Computed values

We ran HSE06 on a sheet of BN [P-6m2] (4 layers) (remark: doubtful) and found that its surface electron affinity is 0.98 eV. In the lab, BN (cubic, F-43m) shows a surface electron affinity of -0.3 eV.